Task: estimate the r2SCAN result for F at an interstitial site in rhombohedral ordered Ba₀.₅Sr₀.₅O in R3̄m (remark: may include the filling of a band).
Answer: binding energy of one added F atom 1.59 eV

Q: What does Boltzmann equation in r2SCAN give for GaGe2Si4As in R3m?
A: The share of the lattice thermal conductivity that is tunnelling between modes at 300 K by the Boltzmann equation in r2SCAN is 0.72 %, the ratio of the best direction's lattice thermal conductivity to the worst's at 300 K by the Boltzmann equation in r2SCAN is 1.65, the lattice thermal conductivity in its worst direction at 300 K by the Boltzmann equation in r2SCAN is 30.18 W/(m K), the mean width of the phonons, as a share of their frequency, at 300 K by the Boltzmann equation in r2SCAN is 0.35 % and the mean lattice thermal conductivity in r2SCAN at 300 K is 43.2 W/(m K).

Task: estimate the r2SCAN+rVV10 result for monoclinic Sr₂Pt₂Bi₃ in C2/m.
Answer: reflectance (450 nm) 46 %, reflectance (550 nm) 55 %, reflectance (633 nm) 56 % and reflectance (650 nm) 56 %

Q: What does r2SCAN+rVV10 give for PdTe2 in Pnma?
A: The interband ε2 (0.5 eV) is 81, the interband ε2 (0.75 eV) is 56, the interband ε2 (1 eV) is 51, the interband ε2 (1.25 eV) is 43, the interband ε2 (1.5 eV) is 37 and the interband ε2 (2 eV) is 24.

Q: What does HSE06 give for a triclinic CeB₂O₄Cl(011) slab in P1̄ (top layer O, then BO, from the bulk band edges)?
A: The surface electron affinity is 2.4 eV.

Q: What does r2SCAN+rVV10 give for orthorhombic BaAuP in Cmcm?
A: The interband ε2 (0.5 eV) is 2.9, the interband ε2 (0.75 eV) is 2.3, the interband ε2 (1 eV) is 3.8, the interband ε2 (1.25 eV) is 5.2, the interband ε2 (1.5 eV) is 7.0 and the interband ε2 (2 eV) is 8.6.

Q: What does r2SCAN give for a tetragonal YMn₂Ge₂(103) slab in I4/mmm (top layer Mn, then Ge)?
A: The surface energy is 1.0 J/m2.

Task: estimate the r2SCAN with HSE06 band edges result for a Sc-on-Y antisite defect in cubic Y₃ScO₆ in Ia3̄.
Answer: emission width at 300 K (electron capture at charge +1) 0.66 eV

Q: What does r2SCAN+rVV10 give for K2PaNpS4 in P2/m?
A: The states at the Fermi level per eV per atom of its element (Pa 6d) is 0.26, the states at the Fermi level per eV per atom of its element (Pa 5f) is 0.88, the states at the Fermi level per eV per atom of its element (Np 6d) is 0.24, the states at the Fermi level per eV per atom of its element (Np 5f) is 0.16 and the states at the Fermi level per eV per atom of its element (S 3p) is 0.022.

Q: What does r2SCAN+rVV10 shifted to the HSE06 gap give for C4H2N5O6Rb in Pc?
A: The refractive index at 589 nm (at 18° from a) is 1.70, the refractive index at 589 nm (along b) is 1.80 and the refractive index at 589 nm (at 48° from c) is 1.97.

Q: What does r2SCAN+rVV10 give for triclinic Na₂Cu(C₅O₅)₂·6H₂O in P1̄?
A: The magnetisation is 0.029 T.

Task: estimate the r2SCAN+rVV10 result for an YNi₂ (111)/Ag₃Sn (100) stack.
Answer: work of separation 2.30 J/m², shortest distance across 2.65 Å and contact potential -1.23 eV